First-principles data

| Formula | Space group | Method | Result |
|---|---|---|---|
| VNi4Ir | C2/m | r²SCAN | energy above hull 60 meV/atom; cohesive energy 5.23 eV/atom; states at Fermi level 0.86 per eV per atom; unenhanced Sommerfeld coefficient 12.24 mJ/(mol K²); density 11.55 g/cm³; formation energy with spin-orbit coupling -0.168 eV/atom |
| Zn2CrN3 | Cmc2_1 | r²SCAN | energy above hull 42 meV/atom; cohesive energy 3.76 eV/atom; states at Fermi level 0.16 per eV per atom; unenhanced Sommerfeld coefficient 2.34 mJ/(mol K²); density 5.51 g/cm³ |